Crystal	Space group	Method	Result
TaOI2	Pmmn	HSE06 hybrid DFT	ΔE_f -1.42 eV/atom
Tb2CdGe2	P4/mbm	r2SCAN meta-GGA	450 nm reflectance 49 %; 550 nm reflectance 51 %; 633 nm reflectance 47 %; 650 nm reflectance 46 %